DFT results

formula & space group & functional & smallest separation between two non-hydrogen atoms [Å] \\
\hline
Ge2Si3 & C2/m & DFT (r2SCAN) & 2.355 \\